Simulation summary

compound & symmetry & system & functional & result & measured \\
\hline
IrGe & Pnma, orthorhombic & - & r²SCAN, harmonic, at constant volume & isochoric heat capacity at 298 K from r2SCAN harmonic lattice dynamics 47.2 J/(mol K) & - \\
SnNb$_{3}$S$_{6}$ & P6$_{3}$/mcm, hexagonal & - & DFT (r2SCAN) & molar heat capacity at constant volume at 50 K 44 J/(mol K); molar heat capacity at constant volume at 100 K 109 J/(mol K); molar heat capacity at constant volume at 200 K 190 J/(mol K); molar heat capacity at constant volume at 298 K 219 J/(mol K); molar heat capacity at constant volume at 600 K 241 J/(mol K); molar heat capacity at constant volume at 1000 K 246 J/(mol K) & - \\
Ti$_{5}$Ga$_{3}$ & P6$_{3}$/mcm, hexagonal & - & DFT (r2SCAN) & distance to the convex hull 26 meV atom⁻¹; cohesive energy E$_{c}$ 4.47 eV atom⁻¹; DOS at the Fermi level 0.47 per eV per atom; bare electronic specific heat coefficient γ 8.96 mJ/(mol K²); density ρ 5.66 g/cc & - \\
Cs3Sr2UTe6 & C2/m & - & r²SCAN+rVV10 & lattice vibrational entropy at 50 K 137 J/(mol K); lattice vibrational entropy at 100 K 296 J/(mol K); lattice vibrational entropy at 200 K 490 J/(mol K); lattice vibrational entropy at 298 K 606 J/(mol K); lattice vibrational entropy at 600 K 814 J/(mol K); lattice vibrational entropy at 1000 K 967 J/(mol K) & - \\
HfTaRu2O8 & C2/m & - & PBEsol+DMFT & electronic specific heat coefficient 103.34 mJ/(mol K²) & - \\
YCuSe$_{2}$ & C2/m, monoclinic & - & PET-OMAD-S (machine-learned potential) & softest optical mode frequency at q = 0 (negative if unstable) 67.70 cm^-1; average linear thermal expansion coefficient at 300 K 12.89 ppm/°C; average Grüneisen parameter at 300 K 1.153; C$_{P}$(T = 300 K) 97.08 J/(mol K); absolute entropy at 298.15 K 150.84 J/(mol K) & - \\
IrBi3 & Im-3, no. 204 & - & r²SCAN+rVV10 & distance to the convex hull 0.0 meV atom⁻¹; cohesive energy E$_{c}$ 3.86 eV atom⁻¹; DOS at the Fermi level 0.04 per eV per atom; bare electronic specific heat coefficient γ 0.40 mJ/(mol K²); density ρ 12 g/cc; formation enthalpy with spin-orbit coupling 0.018 eV atom⁻¹ & - \\
Zr$_{2}$Au$_{6}$Al & C2/m, monoclinic & - & DFT (r2SCAN) & distance to the convex hull 35 meV atom⁻¹; cohesive energy E$_{c}$ 4.47 eV atom⁻¹; DOS at the Fermi level 0.27 per eV per atom; bare electronic specific heat coefficient γ 5.67 mJ/(mol K²); density ρ 14.14 g/cc; formation enthalpy with spin-orbit coupling -0.547 eV atom⁻¹ & - \\
CoPtNi & P$\bar{6}$m2, hexagonal & - & PBEsol+DMFT & electronic specific heat coefficient 55.86 mJ/(mol K²) & - \\
ZrGeO4 & I41/amd & - & DFT (r2SCAN) & lattice vibrational entropy at 50 K 3.6 J/(mol K); lattice vibrational entropy at 100 K 21.0 J/(mol K); lattice vibrational entropy at 200 K 65.4 J/(mol K); lattice vibrational entropy at 298 K 104.4 J/(mol K); lattice vibrational entropy at 600 K 190.8 J/(mol K); lattice vibrational entropy at 1000 K 262.8 J/(mol K) & - \\
Sc$_{8}$CSe$_{3}$S$_{3}$ & R$\bar{3}$m, rhombohedral & - & DFT (r2SCAN) & distance to the convex hull 38 meV atom⁻¹; cohesive energy E$_{c}$ 5.46 eV atom⁻¹; DOS at the Fermi level 0.53 per eV per atom; bare electronic specific heat coefficient γ 18.6 mJ/(mol K²); density ρ 4.02 g/cc & - \\
TaCrNi$_{6}$ & Pmm2, orthorhombic & - & DFT (r2SCAN) & distance to the convex hull 23 meV atom⁻¹; cohesive energy E$_{c}$ 5.07 eV atom⁻¹; DOS at the Fermi level 0.70 per eV per atom; bare electronic specific heat coefficient γ 13.28 mJ/(mol K²); density ρ 10.56 g/cc; formation enthalpy with spin-orbit coupling -0.150 eV atom⁻¹ & - \\
V4Pd4AgAu3 & C2 & - & PBEsol+DMFT & electronic specific heat coefficient 38.24 mJ/(mol K²) & - \\
Ba$_{2}$AuO$_{4}$ & I4/mmm, tetragonal & - & DFT (r2SCAN) & distance to the convex hull 60 meV atom⁻¹; cohesive energy E$_{c}$ 4.52 eV atom⁻¹; DOS at the Fermi level 0.08 per eV per atom; bare electronic specific heat coefficient γ 1.33 mJ/(mol K²); density ρ 7.76 g/cc; formation enthalpy with spin-orbit coupling -1.851 eV atom⁻¹ & - \\
Ca$_{2}$Au$_{3}$Al$_{5}$ & Cmc2$_{1}$, orthorhombic & - & DFT (r2SCAN) & distance to the convex hull 39 meV atom⁻¹; cohesive energy E$_{c}$ 3.84 eV atom⁻¹; DOS at the Fermi level 0.35 per eV per atom; bare electronic specific heat coefficient γ 8.3 mJ/(mol K²); density ρ 6.96 g/cc; formation enthalpy with spin-orbit coupling -0.627 eV atom⁻¹ & - \\
YZn$_{4}$Si$_{2}$ & Cmmm, orthorhombic & - & DFT (r2SCAN) & distance to the convex hull 91 meV atom⁻¹; cohesive energy E$_{c}$ 3.02 eV atom⁻¹; DOS at the Fermi level 0.25 per eV per atom; bare electronic specific heat coefficient γ 4.06 mJ/(mol K²); density ρ 5.88 g/cc & - \\
Rh$_{2}$O$_{3}$(II) (Rh2O3) & - & - & DFT (r2SCAN) & molar heat capacity at constant volume at 50 K 6.5 J/(mol K); molar heat capacity at constant volume at 100 K 26.5 J/(mol K); molar heat capacity at constant volume at 200 K 64.5 J/(mol K); molar heat capacity at constant volume at 298 K 88.5 J/(mol K); molar heat capacity at constant volume at 600 K 113.5 J/(mol K); molar heat capacity at constant volume at 1000 K 120.5 J/(mol K) & Rh2O3 (phase not stated): heat capacity 103.8 J/(mol K) (298 K) \\
BaCa$_{3}$Ir & Pm$\bar{3}$m, cubic & - & DFT (r2SCAN) & distance to the convex hull 63 meV atom⁻¹; cohesive energy E$_{c}$ 3.29 eV atom⁻¹; DOS at the Fermi level 0.47 per eV per atom; bare electronic specific heat coefficient γ 5.60 mJ/(mol K²); density ρ 4.06 g/cc; formation enthalpy with spin-orbit coupling -0.184 eV atom⁻¹ & - \\
AgGa6Al2 & P-6m2 & - & DFT (r2SCAN) & distance to the convex hull 124 meV atom⁻¹; cohesive energy E$_{c}$ 2.90 eV atom⁻¹; DOS at the Fermi level 0.40 per eV per atom; bare electronic specific heat coefficient γ 8.46 mJ/(mol K²); density ρ 6.19 g/cc & - \\
Rb4InGe3Br12 & Im-3m & - & r²SCAN+rVV10 & distance to the convex hull 62 meV atom⁻¹; cohesive energy E$_{c}$ 2.99 eV atom⁻¹; DOS at the Fermi level 0.10 per eV per atom; bare electronic specific heat coefficient γ 4.6 mJ/(mol K²); density ρ 4.10 g/cc & - \\
TiTaIr2 & Pm & on the lattice of ZrTaIr2 & PBEsol+DMFT & electronic specific heat coefficient 7.608 mJ/(mol K²) & - \\
MgZnSi & Pnma, orthorhombic & - & DFT (r2SCAN) & distance to the convex hull 72 meV atom⁻¹; cohesive energy E$_{c}$ 2.68 eV atom⁻¹; DOS at the Fermi level 0.22 per eV per atom; bare electronic specific heat coefficient γ 1.53 mJ/(mol K²); density ρ 3.86 g/cc & - \\
Pd$_{6}$P & P2$_{1}$/c, monoclinic & - & DFT (r2SCAN) & distance to the convex hull 0.0 meV atom⁻¹; cohesive energy E$_{c}$ 4.33 eV atom⁻¹; DOS at the Fermi level 0.46 per eV per atom; bare electronic specific heat coefficient γ 7.49 mJ/(mol K²); density ρ 10.58 g/cc & - \\
La$_{3}$Rh$_{2}$Ga$_{9}$ & Immm, orthorhombic & - & DFT (r2SCAN) & distance to the convex hull 63 meV atom⁻¹; cohesive energy E$_{c}$ 4.17 eV atom⁻¹; DOS at the Fermi level 0.35 per eV per atom; bare electronic specific heat coefficient γ 11.3 mJ/(mol K²); density ρ 7.71 g/cc & - \\